Computed values

TaAcO₄ [C2/c, #15] | r2SCAN meta-GGA | magnetization M 0.00 μ_B/atom
BiBS3O12 [C2/c] | r2SCAN meta-GGA | occupation n_6s per Bi atom 1.9 | occupied Bi 6s band center relative to the valence band maximum -7.72 eV | occupation n_6p per Bi atom 1.1 | occupied Bi 6p band center relative to the valence band maximum -5.91 eV | occupation n_2p per B atom 1.1 | occupied B 2p band center relative to the valence band maximum -7.85 eV